Computed values

r2SCAN run on Ba₃Sn₈Bi (#156) finished: number of electrons in occupied 5p states per Ba atom = 6.0, centre of gravity of the occupied Ba 5p states with respect to the Fermi energy = -14.41 eV, number of electrons in occupied 5s states per Sn atom = 1.6, centre of gravity of the occupied Sn 5s states with respect to the Fermi energy = -7.00 eV, number of electrons in occupied 5p states per Sn atom = 2.8, centre of gravity of the occupied Sn 5p states with respect to the Fermi energy = -2.83 eV
r2SCAN run on La₂MnIr₄Ga₃ (#115) (remark: metallic, and in good metals electrons carry most of the heat) finished: Pugh ratio (K/G) = 3.31, longitudinal wave velocity = 4.13 km s⁻¹, shear wave velocity = 1.92 km s⁻¹, mean acoustic wave velocity = 2.16 km s⁻¹, ΘD = 241 K, minimum lattice thermal conductivity = 0.62 W/(m·K)
r2SCAN+rVV10 run on Ba₂Au₂BiAs (#187) finished: number of electrons in occupied 5p states per Ba atom = 6.0, centre of gravity of the occupied Ba 5p states with respect to the Fermi energy = -14.09 eV, number of electrons in occupied 5d states per Au atom = 9.8, centre of gravity of the occupied Au 5d states with respect to the Fermi energy = -4.91 eV, number of electrons in occupied 6s states per Bi atom = 1.8, centre of gravity of the occupied Bi 6s states with respect to the Fermi energy = -11.24 eV
r2SCAN run on Ca₂PdCuSb₂ (#187) finished: intensity reflection coefficient at 450 nm = 41 %, intensity reflection coefficient at 550 nm = 40 %, intensity reflection coefficient at 633 nm = 41 %, intensity reflection coefficient at 650 nm = 41 %
r2SCAN+rVV10 run on AgCuHgSnTe₄ (#82), at a temperature of 300 K finished: a-axis phonon thermal conductivity κph = 1.4 W/(m·K), lattice thermal conductivity along [010] = 1.4 W/(m·K), LTC along the c-axis = 1.3 W/(m·K)
r2SCAN run on FeCoZn₂ (#99) finished: C11 = 187 GPa, C12 = 124 GPa, C13 = 104 GPa, C33 = 168 GPa, C44 = 96.7 GPa, C66 = 118 GPa
r2SCAN+rVV10 run on α-LiMgP finished: formation energy = -0.9 eV/atom
r2SCAN run on SrYAuSi₃ (#69) finished: C44 = 50.3 GPa, C55 = 68.4 GPa, C66 = 45.8 GPa
r2SCAN run on NaLaNb₂O₆ (#123) finished: average volume per atom = 13 Å3/atom
r2SCAN run on PbPa₂O₆ (#164), at a temperature of 300 K finished: single-grain lattice thermal conductivity κl (a axis, 100 nm grain) = 2.8 W/(m·K), κL ∥ b (within one 100 nm grain) = 2.8 W/(m·K), lattice thermal conductivity κL of an individual 100 nm crystallite along the c axis = 1.8 W/(m·K)
r2SCAN+rVV10 shifted to the HSE06 gap run on Ta₃TeI₇ (#186) finished: calculated absorption edge offset above Eg = 0.09 eV, photon energy at which the direct absorption coefficient reaches 10 μm⁻¹ = 2.02 eV, absorption coefficient at 589 nm from direct transitions = 15 per μm, photovoltaic efficiency limit of a 0.5 μm film from direct optical transitions = 30.7 %
HSE06 run on PdSBrCl (#2) finished: calculated energy gap = 2.3 eV
r2SCAN run on Zr₆PdGa (#200) finished: formation energy = -0.3 eV/atom
r2SCAN+DMFT at 600 K, paramagnetic run on BeCr₂S₄ (#227), double counting: following, kelvin: 600 finished: DMFT bandgap Eg in the PM phase = 1.5 eV, largest long-lived local moment along one axis in paramagnetic DMFT = 3.02 μ_B, maximum root-mean-square z component of the instantaneous local moment in DMFT = 3.23 μ_B
r2SCAN run on Hf₂Rh₅AlB₂ (#127) finished: DOS at EF with SOC = 0.40 per eV per atom, cohesive energy including spin-orbit coupling = 6.37 eV/atom
r2SCAN+rVV10 with HSE06 band edges run on BaGa₂As₂ (#14), missing gallium atom, Wyckoff position 4e at (0.44, 0.01, 0.76) finished: (−/3−) defect level above the top of the valence band = 1.04 eV, (−/3−) defect level below the bottom of the conduction band = 0.70 eV